{"compound": "TiAu2Zn", "space_group": "P4/mmm, tetragonal", "method": "r²SCAN", "cell volume [Å³]": 64.76, "number of atoms in the cell": 4, "volume per atom [Å³]": 16.19}